compound	space group	system	theory	transition level above valence band (+1/0) [eV]	transition level below conduction band (+1/0) [eV]	transition level above valence band (0/-1) [eV]	transition level below conduction band (0/-1) [eV]
triclinic Ba₄TiN₄	P1̄, triclinic	nitrogen self-interstitial	DD-RSH-CAM	0.82	1.09	1.25	0.67